Calculated properties

We ran DFT (PBEsol) on La2ScAlO6 (P-6m2, #187) and found that its unit cell volume (Z = 1) is 140.8 Å³.